Simulation summary

CaMgP$_2$O$_7$ [P$\bar{1}$], (101) facet, terminated by 2 O over Mg; r2SCAN meta-GGA; surface formation energy: 0.5 J m-2
ScPt$_2$Si$_3$ [C2/m]; r2SCAN meta-GGA; reflectivity at 450 nm: 46 %; reflectivity at 550 nm: 46 %; reflectivity at 633 nm: 45 %; reflectivity at 650 nm: 44 %
Na$_{10}$CaSn$_{12}$ [I$\bar{4}$3m]; HSE06 hybrid DFT; calculated direct band gap: 1.03 eV; bandgap calculated with spin–orbit coupling (SOC): 1.02 eV; calculated minimum vertical band gap in the presence of SOC: 1.03 eV
Pd$_4$Cu$_5$ [I4/mmm]; r2SCAN meta-GGA; formation energy per atom: -0.1 eV per atom